With r2SCAN+U, we obtain for CsUNpO6 [Imma] a sizes of spin moments (with spin-orbit coupling, Np) of 1.69 μB.
With DFT (r2SCAN), we obtain for CaCu₆O₈ [No. 225] an absorption of a small sphere in water (400 to 700 nm) of 19 μm²/μm³ and an absorption of a small sphere in water (700 to 1350 nm) of 11 μm²/μm³.
With DFT (r2SCAN), we obtain for Cs₂U₄Nb₄O₂₃ [No. 8] a calculated band gap of 2.4 eV.
Calculations on Rb₅CuSbAs [No. 160] (lattice parameters set to Cs₅CuSbAs values) with DFT (PBEsol) yield a lowest optical phonon at the zone centre (negative if imaginary) of 27.69 cm⁻¹.
Calculations on n-type conduction in CaYAgSe₃ [No. 11] with HSE06 + SOC yield a Seebeck coefficient at 300 K (doping 1e+18 per cm³) of -411 μV/K, a Seebeck coefficient at 300 K (doping 1e+19 per cm³) of -220 μV/K and a Seebeck coefficient at 300 K (doping 1e+20 per cm³) of -76 μV/K.
Calculations on MgScAlTe₄ [No. 82] (-0.5% strain applied along the [110] axis) with GLLB-SC (remark: doubtful) yield a hole mass (harmonic mean over directions) of 1.027 m_e.
Calculations on C₆H₄Br₂O₂S [No. 9] with r2SCAN+rVV10 yield a formation energy of -0.1 eV per atom.
With r2SCAN+U, we obtain for SrMoAsO₆ [No. 149] a hole mass (in the ab plane) of 2.8 m_e and a hole mass (along c) of 8.7 m_e.